formula	space group	theory	remark	result
Bi3AsTe3	P21/m, monoclinic	r2SCAN + spin-orbit coupling	The undoped crystal's own electrons and holes change the coefficient by 10 μV/K or more up to 10²⁰ per cm³ at 300 K, up to 10²¹ at 600 K and up to 10²¹ at 900 K, and the second set's often at heavier doping and lower temperature too. Those values, of which some even have their sign reversed, hang on the overlap, and on giving electrons and holes the same relaxation time. r2SCAN can close a real gap. HSE06 gives these bands no gap	intrinsic conductivity per relaxation time σ/τ at room temperature along the least conductive axis 6.4 ×10¹⁸ per Ω m s; intrinsic conductivity per relaxation time σ/τ at 600 K along the least conductive axis 13 ×10¹⁸ per Ω m s; intrinsic conductivity per relaxation time σ/τ at 900 K along the least conductive axis 22 ×10¹⁸ per Ω m s
CaAg2Te2	P-3m1, trigonal	HSE06 + spin-orbit coupling	-	intrinsic electrical conductivity in the a direction divided by the relaxation time at 900 K 0.00016 ×10¹⁸ per Ω m s; undoped conductivity σ along lattice vector c divided by scattering time τ at 900 K 0.00024 ×10¹⁸ per Ω m s